Calculated properties

Calculations on RaCdSbP (space group P4/nmm) with PBE yield a magnetic moment per formula unit of 0.00 μB. Calculations on NaCu3Se2 (space group P2/c) with HSE06 yield a magnetic moment of 0.00 μB/formula unit. Calculations on HfTi2As (space group Cmcm) with r²SCAN yield a total magnetic moment per formula unit of 0.00 μB. With rev-vdW-DF2, we obtain for MgRuO4F (space group C2/m) (remark: another spin order may be lower) a magnetic moment of 1.03 μB/formula unit. With r2SCAN+rVV10, we obtain for ScIrFeB2 (space group I-4m2) (remark: another spin order may be lower) a total spin moment of 2.29 μB per formula unit. With r²SCAN, we obtain for Hf6VSb2 (space group P-62m) a net magnetic moment of 1.02 μB/formula unit. Calculations on FeNiP (space group P-62m) with PBE yield a total spin moment per formula unit of 0.00 μB. Calculations on In2Ru2O7 (space group Fd-3m) with r²SCAN (remark: the magnetic order is undecided) yield a total magnetic moment per formula unit of 0.00 μB.